Calculated properties

[SevenNet-0 (machine-learned potential)] TaNb₆Mo₂ (C2/m): conventional cell volume = 318.7 Å³, number of formula units Z = 2, volume per atom = 17.71 Å³
[DFT (r2SCAN)] Cu₄Pd₁₂S₇ (I4̄3m): conventional cell volume = 713.5 Å³, number of formula units Z = 2
[DFT (PBEsol)] ZrTiMn₂Co₂ (P4̄m2): conventional cell volume = 153.8 Å³, number of formula units Z = 2
[SevenNet-0 (machine-learned potential)] Li3SbS3Te (R3m): conventional cell volume (hexagonal axes) = 792.2 Å³, number of formula units Z = 3